First-principles data

## layered monoclinic germanium(IV) selenide
r²SCAN+rVV10 results
shear modulus: 9.7 GPa
Young's modulus E: 23.7 GPa
Poisson's ratio ν: 0.22
density ρ: 4.34 g/cm^3
bulk modulus: 12.6 GPa
universal elastic anisotropy index: 2.3
lab value: density = 4.39 g/cm³ (layered, α-GeS2 type); GeSe2 (amorphous): shear modulus = 11 GPa, Young's modulus = 27.5 GPa

## hexagonal Ta6CoAl2 (P-62m)
DFT-r2SCAN results
shear modulus: 100 GPa
Young's modulus E: 258 GPa
Poisson's ratio ν: 0.29
density ρ: 13.3 g/cm^3
bulk modulus: 202 GPa
universal elastic anisotropy index: 0.16

## monoclinic Ti5N2 (C2/c)
DFT-r2SCAN results
shear modulus: 96.7 GPa
Young's modulus E: 247 GPa
Poisson's ratio ν: 0.28
density ρ: 4.83 g/cm^3
bulk modulus: 183 GPa
universal elastic anisotropy index: 0.49

## triclinic C18H10Cl8CuF4N2S2 (P-1)
r²SCAN+rVV10 results
shear modulus: 6.4 GPa
Young's modulus E: 16.6 GPa
Poisson's ratio ν: 0.29
density ρ: 1.97 g/cm^3
bulk modulus: 12.3 GPa
universal elastic anisotropy index: 1.2

## InN (F-43m)
DFT-r2SCAN results
shear modulus: 55 GPa
Young's modulus E: 145 GPa

## orthorhombic Ta12Mn12C5 (Imm2)
DFT-r2SCAN results
shear modulus: 130 GPa
Young's modulus E: 308 GPa

## Ba2NiScPO3 (P4/nmm)
DFT-r2SCAN results
shear modulus: 48 GPa
Young's modulus E: 122 GPa

## Ta3Pd2 (I4/mmm)
DFT-r2SCAN results
shear modulus: 65 GPa
Young's modulus E: 176 GPa